BaCa3Mg8 (R3m) was studied in r²SCAN, where its energy above hull equals 16 meV/atom, its cohesive energy equals 1.94 eV/atom, its states at Fermi level equals 0.73 per eV per atom, its unenhanced Sommerfeld coefficient equals 20.5 mJ/(mol K²) and its density equals 2.10 g/cm³.

Within r²SCAN, MgZrPt2Sb2 (I-42d) is found to have an isochoric heat capacity (50 K) of 47.4 J/(mol K), an isochoric heat capacity (100 K) of 100.8 J/(mol K), an isochoric heat capacity (200 K) of 133.8 J/(mol K), an isochoric heat capacity (298 K) of 142.2 J/(mol K), an isochoric heat capacity (600 K) of 147.6 J/(mol K) and an isochoric heat capacity (1000 K) of 148.8 J/(mol K).

Zr2PtCu (P2_1/m, monoclinic) was studied in r²SCAN, where its energy above hull equals 0.0 meV/atom, its cohesive energy equals 5.93 eV/atom, its states at Fermi level equals 0.69 per eV per atom, its unenhanced Sommerfeld coefficient equals 6.56 mJ/(mol K²), its density equals 9.96 g/cm³ and its formation energy with spin-orbit coupling equals -0.691 eV/atom.

Within PBEsol+DMFT, HfTaMo2C4 (Cmmm, orthorhombic) is found to have an electronic heat capacity coefficient γ of 8.288 mJ/(mol K²).